First-principles data

We ran r2SCAN on rhombohedral Rh9LaSr2 (R-3m) and found that its ρλ figure of merit along the worst transport axis is 30.0 ×10⁻¹⁶ Ω m².

We ran r2SCAN on orthorhombic WTa3 (Cmmm) and found that its ρλ figure of merit along the worst transport axis is 7.18 ×10⁻¹⁶ Ω m².